Simulation summary

Within HSE06+SOC, electron transport in O9Si3SnSr (P-6c2) is found to have a largest ratio of power factor to scattering time at 300 K of 3.0 ×10¹⁰ W/(m K² s), a largest ratio of power factor to scattering time at 600 K of 7.9 ×10¹⁰ W/(m K² s) and a largest ratio of power factor to scattering time at 900 K of 15 ×10¹⁰ W/(m K² s).
Within r²SCAN+SOC, electron transport in Cu2In2SSe3 (C2) (remark: The undoped crystal's own electrons and holes change the coefficient by 10 μV/K or more up to 10¹⁸ per cm³ at 600 K and up to 10¹⁹ at 900 K, and the second set's often at heavier doping and lower temperature too. Those values hang on the gap, and on giving electrons and holes the same relaxation time. r2SCAN usually makes a gap too narrow. HSE06 gives these bands a gap of 0.85 eV) is found to have a largest ratio of power factor to scattering time at 300 K of 0.71 ×10¹⁰ W/(m K² s), a largest ratio of power factor to scattering time at 600 K of 2.3 ×10¹⁰ W/(m K² s) and a largest ratio of power factor to scattering time at 900 K of 4.7 ×10¹⁰ W/(m K² s).